DFT results

MACE-MPA-0 (machine-learned potential) gives InHf₃ (P6₃/mmc, No. 194) a unit cell volume of 175.4 Å³ and a number of atoms in the cell of 8.